Calculated properties

[SevenNet-0 (machine-learned potential)] cubic BaSr3O4 (Pm-3m, cubic): unit cell volume = 151.2 Å³, number of formula units Z = 1
[DFT (PBEsol)] monoclinic NaAsS2 (P2_1/c, monoclinic): unit cell volume = 362.2 Å³, number of formula units Z = 4, volume per atom = 22.64 Å³
[r2SCAN+D3(BJ)-ATM] monoclinic Ba2LaNbO6 (C2/m, monoclinic): unit cell volume (Z = 2) = 321.5 Å³
[MS2] orthorhombic PbBiO2Cl (Cmcm, orthorhombic): unit cell volume = 387.0 Å³, number of atoms in the cell = 20
[DFT (r2SCAN)] Ta2P3 (C2/m): unit cell volume (Z = 4) = 352.4 Å³
[optB88-vdW] fluorite TiO2 (Fm-3m): unit cell volume = 112.4 Å³, number of formula units Z = 4
[rev-vdW-DF2] orthorhombic GaAlAsBi (Pmn2_1, orthorhombic): unit cell volume (8 atoms) = 221.7 Å³, volume per atom = 27.71 Å³
[PET-OMat-S (machine-learned potential)] tetragonal CaYPt2 (P4/mmm, tetragonal): unit cell volume = 86.51 Å³, number of formula units Z = 1
[r2SCAN+U] tetragonal Mn2PaO6 (I4/mmm, tetragonal): unit cell volume = 192.8 Å³, number of formula units Z = 2
[r2SCAN+rVV10] orthorhombic YAgTe2 (Amm2, orthorhombic): unit cell volume (Z = 2) = 223.7 Å³
[PET-OMATPES (a learned potential that was trained on r2SCAN), at its own relaxed structure and not DFT's] MgB4 (Pnma): unit cell volume (20 atoms) = 177.8 Å³
[PET-OMat-S+D3(BJ) (machine-learned potential)] Y2Sc2InN5 (C2/m): unit cell volume (Z = 2) = 256.0 Å³
[DFT (r2SCAN)] orthorhombic ordered Ba0.5Sr0.5Sn0.5Ge0.5 (Amm2, orthorhombic): unit cell volume = 274.7 Å³, number of atoms in the cell = 8, volume per atom = 34.34 Å³
[DFT (r2SCAN)] tetragonal Sr4HgSi (I4mm, tetragonal): unit cell volume = 444.7 Å³, number of formula units Z = 2
[rVV10] PtPdTe3S (P3m1): unit cell volume (Z = 1) = 144.8 Å³
[GFN1-xTB (tight binding)] 27R-SiC (R3m, rhombohedral): unit cell volume (hexagonal axes) = 609.8 Å³, number of atoms in the cell = 54
[AM05] melilite-type Sr2CdGe2OS6: unit cell volume = 576.0 Å³, number of formula units Z = 2, volume per atom = 24.00 Å³
[rev-vdW-DF2] tetragonal SnCd3Se2Te2 (P4mm, tetragonal) (remark: doubtful): unit cell volume (Z = 1) = 211.6 Å³, volume per atom = 26.45 Å³
[DFT (r2SCAN)] PrNiGe (Pnma): unit cell volume (12 atoms) = 232.8 Å³
[DFT (PBE)] TaMo3 (Cmmm): unit cell volume = 130.8 Å³, number of formula units Z = 2
[PET-OMAD-S (machine-learned potential)] KAu2Br3 (Cmcm): unit cell volume = 817.1 Å³, number of atoms in the cell = 24
[r2SCAN+rVV10] monoclinic Y2O2(O2) (C2/m, monoclinic): unit cell volume = 152.8 Å³, number of atoms in the cell = 12, volume per atom = 12.73 Å³
[hybrid DFT (HSE06)] hexagonal Ru2Si3 (P6_3/mmc, hexagonal): unit cell volume = 145.3 Å³, number of atoms in the cell = 10
[DFT (PBE)] MgAl2SiO6 (P-6m2): unit cell volume = 98.46 Å³, number of formula units Z = 1